{"compound": "Ba3CaS4", "space_group": "Pm-3m", "method": "SevenNet-l3i5 (machine-learned potential)", "volume of the unit cell [Å³]": 253.0, "number of formula units Z": 1, "volume per atom [Å³]": 31.63}
{"compound": "K2NbO3(OH)", "space_group": "#13", "method": "r²SCAN", "cell volume (Z = 4) [Å³]": 429.4}